DFT results

| Compound | Symmetry | Method | Result |
|---|---|---|---|
| SrScPt2Ga2 | P-3m1, No. 164 | DFT (r2SCAN) | volume of the unit cell (Z = 1) 123.8 Å³; volume per atom 20.64 Å³ |
| Gd2Cu4GeSi3 | P4mm, No. 99 | r2SCAN+rVV10 | volume of the unit cell 158.7 Å³; number of atoms in the cell 10 |
| Cs2NaVTe4 | C2 | r2SCAN+rVV10 | conventional cell volume (Z = 2) 668.6 Å³ |
| magnesium hexafluorogermanate | R-3, No. 148 | DFT (r2SCAN) | volume of the unit cell (hexagonal axes, 24 atoms) 285.1 Å³ |
| Mg2NiZn3 | R-3m | DFT (r2SCAN) | unit-cell volume (hexagonal axes, Z = 3) 268.7 Å³ |
| nickel monosilicide | P63/mmc, No. 194 | DFT-PBE | unit cell volume 62.01 Å³; number of formula units Z 2 |
| magnesium zirconate | Pm-3m, No. 221 | TPSS | unit cell volume 68.89 Å³; number of atoms in the cell 5 |
| scheelite-type yttrium orthovanadate | - | hybrid DFT (HSE06) | unit cell volume (Z = 4) 281.9 Å³; volume per atom 11.75 Å³ |
| zinc-blende ZnSe | F-43m, No. 216 | DFT (r2SCAN) | conventional cell volume (Z = 4) 181.9 Å³; volume per atom 22.73 Å³ |
| YPd5Sn | P4/mmm | OFR2 | unit-cell volume 123.7 Å³; number of formula units Z 1 |
| PtGe2Te2I2Cl2 | P-3m1, No. 164 | rev-vdW-DF2 | unit cell volume 263.6 Å³; number of formula units Z 1 |
| BaCaHf2O6 | P4/mmm | DFT-PBEsol | volume of the conventional unit cell (10 atoms) 138.7 Å³ |
| Li4CaEuPb2 | R-3m | r2SCAN+rVV10 | unit cell volume (hexagonal axes) 519.8 Å³; number of formula units Z 3; volume per atom 21.66 Å³ |
| LaHfNbO5 | Pbca, No. 61 | r2SCAN+rVV10 | unit cell volume 821.8 Å³; number of formula units Z 8 |
| Ba2ZnSe3 | Pnma, No. 62 | r2SCAN+rVV10 | unit-cell volume (Z = 4) 707.3 Å³ |
| Sr2Al6O11 | Pnnm, No. 58 | DFT (r2SCAN) | cell volume V 899.8 Å³; number of atoms in the cell 76 |
| lead dioxide | I41/amd, No. 141 | DFT (r2SCAN) | volume of the unit cell 193.3 Å³; number of formula units Z 4 |
| SrInO3 | Pm-3m, No. 221 | MACE-MPA-0 (machine-learned potential) | unit-cell volume 75.10 Å³; number of atoms in the cell 5; volume per atom 15.02 Å³ |
| NbCoPd2 | I4/mmm, No. 139 | DFT (r2SCAN) | cell volume V (Z = 2) 116.4 Å³ |
| hexagonal close-packed strontium | - | DFT-PBE | volume of the conventional unit cell (2 atoms) 110.5 Å³ |
| aluminum diboride | P6/mmm, No. 191 | SevenNet-0 (machine-learned potential) | volume of the conventional unit cell (3 atoms) 25.66 Å³ |
| TaVPt2 | C2/m, No. 12 | DFT-PBEsol | volume of the conventional unit cell 238.7 Å³; number of formula units Z 4; volume per atom 14.92 Å³ |
| calcium pyroantimonate | P21, No. 4 | DFT (r2SCAN) | volume of the conventional unit cell (44 atoms) 565.0 Å³; volume per atom 12.84 Å³ |
| Li5FeN2 | Immm, No. 71 | DFT (r2SCAN) | unit-cell volume 176.2 Å³; number of atoms in the cell 16 |
| Zn3STe2 | P3m1, No. 156 | SevenNet-0+D3(BJ) (machine-learned potential) | unit-cell volume 302.7 Å³; number of formula units Z 2 |
| BaSrRh2O6 | P3m1, No. 156 | DFT-PBEsol | unit cell volume 138.9 Å³; number of formula units Z 1 |
| manganese molybdate | I-4, No. 82 | r2SCAN+U+rVV10 | cell volume 328.1 Å³; number of atoms in the cell 12 |
| B1 zinc oxide | - | DFT (r2SCAN) | cell volume V 77.92 Å³; number of atoms in the cell 8; volume per atom 9.740 Å³ |
| Zn4NSbBr2 | I-4m2 | DFT-PBEsol | unit cell volume 306.1 Å³; number of formula units Z 2; volume per atom 19.13 Å³ |
| orthorhombic chrome carbide | - | optB88-vdW | unit-cell volume 175.4 Å³; number of formula units Z 4 |
| GaAl2Sb3 | P3m1 | DFT-PBEsol | unit cell volume 174.5 Å³; number of formula units Z 1 |
| Mg2CuAl3 | P63/mmc, No. 194 | DFT (r2SCAN) | volume of the unit cell 202.0 Å³; number of atoms in the cell 12 |